Computed values

With DFT (r2SCAN), we obtain for BGa3P4 [P-4m2, #115] a unit cell volume (Z = 1) of 143.4 Å³.
Calculations on Cu5Al [P-62m] with r²SCAN+SOC yield a unit-cell volume of 71.06 Å³ and a number of atoms in the cell of 6.
Calculations on CdGaSn2 [P4/mmm, #123] with r²SCAN+D3(BJ) yield a volume of the conventional unit cell of 92.77 Å³ and a number of atoms in the cell of 4.
Calculations on C2Ge3Sn3 [R3m, #160] with revPBE yield a unit cell volume (hexagonal axes) of 514.3 Å³ and a number of formula units Z of 3.
With r²SCAN+U, we obtain for Cd3Cr2O6 [C2/m] a volume of the conventional unit cell of 263.8 Å³ and a number of formula units Z of 2.
With PET-OMAD-S+D3(BJ) (machine-learned potential), we obtain for hafnium tetraiodide [P2/c, #13] a unit cell volume (Z = 2) of 353.9 Å³ and a volume per atom of 35.39 Å³.
With SCAN, we obtain for Pb2PtYb [P4/mmm, #123] a unit cell volume of 90.08 Å³ and a number of formula units Z of 1.
Calculations on GaSSe [Pmna, #53] with PET-MAD-S 1.6 (machine-learned potential) yield a unit cell volume of 289.7 Å³ and a number of atoms in the cell of 12.
With DFT (PBEsol), we obtain for InBPAs [Pmm2] a unit cell volume of 74.78 Å³ and a number of atoms in the cell of 4.
Calculations on Fe2O4Yb [R-3m, #166] with vdW-DF2 yield a unit cell volume (hexagonal axes, 21 atoms) of 280.6 Å³ and a volume per atom of 13.36 Å³.
With DFT (PBEsol), we obtain for AlCu2GaSe4 [I-4, #82] a cell volume V (16 atoms) of 342.0 Å³.
Calculations on Mo2GeSi3 [Amm2] with r²SCAN+SOC yield a conventional cell volume of 165.3 Å³ and a number of formula units Z of 2.